r2SCAN+rVV10 gives RuCa2O5 (P2_1/c, no. 14) a magnetization M of 0.00 μB/atom.
r²SCAN gives CsHgTe (C2/m) a magnetization M of 0.00 μB/atom.
optB88-vdW gives PdCoMn4Ta6 (I4/mmm, no. 139) a magnetization M of 0.14 μB/atom.
r²SCAN gives Mn6FeCo (P4/mmm) a magnetization M of 1.10 μB/atom.